Calculated properties

## MgNiGeO4 (No. 74)
r2SCAN+U results
effective mass of electrons along the crystallographic a axis: 0.36 m_0
electron mass parallel to the b-axis: 0.36 m_0
electron mass parallel to the c-axis: 0.37 m_0

## Ca2NiPt4Sn3 intermetallic (No. 115)
r2SCAN results
D(EF): 0.45 per eV per atom

## Sc(0001) on ZrSiO4(100) (zircon structure)
r2SCAN+rVV10 with HSE06 band edges results
n-SBH: 1.27 eV

## mercury aluminum chloride HgAl2Cl8 (No. 15)
r2SCAN+rVV10 results
energy above hull (E_hull): 31 meV/atom
E_coh per atom: 3.25 eV/atom
density ρ: 3.09 g/cm3
heat of formation with spin-orbit effects included: -1.546 eV/atom

## a-Ta20.4La11.5O68.2
r2SCAN+rVV10 results
remark: a learned potential made the glass
k_min(300 K) in the Cahill-Pohl model: 0.70 W/(m K)
high-temperature limit of the Cahill-Pohl minimum thermal conductivity: 0.74 W/(m K)
longitudinal sound velocity: 3.92 km/s
transverse sound velocity: 2.05 km/s

## RbHg3Cd3GeAs3S12 (No. 146), temperature: 300
r2SCAN+rVV10 results
max. principal κL (300 K, BTE, r2SCAN): 0.42 W/(m K)
average lattice thermal conductivity κL at room temperature without isotope scattering (Boltzmann transport equation, r2SCAN): 0.37 W/(m K)
fractional four-phonon contribution to the inverse lifetime of heat-carrying phonons at room temperature from Boltzmann transport theory at the r2SCAN level: 25.5 %
Λ at κ_cum/κL = 0.5 (r2SCAN phonon BTE, 300 K): 6.8 nm
a-axis lattice thermal conductivity at room temperature (r2SCAN, phonon BTE): 0.34 W/(m K)
b-axis lattice thermal conductivity at room temperature from the Boltzmann transport equation with r2SCAN: 0.34 W/(m K)

## Sc6SnGe2Se3 (No. 12)
r2SCAN results
V/N: 21.6 Å³/atom

## potassium thallium tantalum sulfide KTl2TaS4 (No. 31)
r2SCAN+rVV10 results
energy above hull (E_hull): 61 meV/atom
E_coh per atom: 4.24 eV/atom
density ρ: 4.98 g/cm3
heat of formation with spin-orbit effects included: -0.922 eV/atom

## TcI2Cl2 (No. 71)
r2SCAN+rVV10 results
Néel temperature: 48 K
mean-field transition temperature TMF: 459 K
asymptotic Curie temperature: -508 K
magnon energy bandwidth: 58 meV
fastest spin-wave speed: 30 km/s
minimum magnon velocity v_min: 14 km/s

## Hf2ZrCN2 (No. 156), -1.5% uniaxial strain along [11-20]
HSE12s results
D(E) averaged from about 0.2 eV below to about 0.2 eV above EF: 0.224 states/eV per atom
strain energy: 4.038 meV/atom
tension-positive uniaxial stress: -7.454 GPa

## calcium europium vanadium oxide Ca3EuV4O12 (No. 6)
r2SCAN+U results
formation enthalpy: -2.97 eV/atom

## ruthenium zirconium niobium nitride RuZrNbN2 (No. 160), -2% uniaxial strain along [0001]
optB86b-vdW results
calculated electronic band gap: 0.00 eV

## NiCu3Al4 intermetallic (No. 123)
HSE06 results
compression modulus: 131 GPa

## 4H SiC (11-20)/orthorhombic Ta3N5 (110) heterojunction
r2SCAN+rVV10 with HSE06 band edges results
valence band offset ΔEv (positive if lower in Ta3N5): 0.698 eV
conduction band offset ΔEc (positive if lower in Ta3N5): 1.60 eV

## Sr2CuGe2 (C2/m), (010) surface, 8.7 Å film
r2SCAN results
D(E) averaged from about 0.2 eV below to about 0.2 eV above EF: 0.562 states/eV per atom

## Tl2UTe2Br2 (No. 2)
r2SCAN+rVV10 results
U-projected spin moment magnitude from a calculation with spin-orbit coupling: 1.84 μ_B

## scandium lithium oxide ScLiO2 (No. 194)
HSE06+BSE results
electron–hole binding energy of the lowest direct excitonic state: 0.612 eV
n at 589 nm including e–h interaction: 1.967

## scandium iridium palladium silicide Sc2IrPd3Si4 (No. 21)
PBEsol results
D(E) averaged from about 0.4 eV below to about 0.4 eV above EF: 0.428 states/eV per atom

## Ca2AgBi (P4/mmm)
r2SCAN+rVV10 results
mean Bader basin volume V_Bader of Ca: 15.2 Å^3
mean Bader basin volume V_Bader of Ag: 34.6 Å^3
mean Bader basin volume V_Bader of Bi: 43.8 Å^3

## NbCoRh2 (P4/mmm)
r2SCAN results
V/N: 13.9 Å³/atom

## cesium silver neptunium oxide Cs2AgNpO6 (No. 139)
r2SCAN results
V/N: 17.9 Å³/atom

## palladium gold phosphide Pd8Au2P (No. 71)
r2SCAN results
reflectance (λ = 450 nm): 53 %
reflectance (λ = 550 nm): 59 %
reflectance (λ = 633 nm): 64 %
reflectance (λ = 650 nm): 65 %

## Cu2AlBSe4 (I-4), interstitial H
r2SCAN with HSE06 band edges results
ZPL of the conduction-band-to-defect transition (initial charge state +1): 1.86 eV
reorganization energy for electron capture by the q = +1 defect: 1.66 eV

## ruthenium silicide Ru2Si (No. 225)
TM results
formation enthalpy: -0.10 eV/atom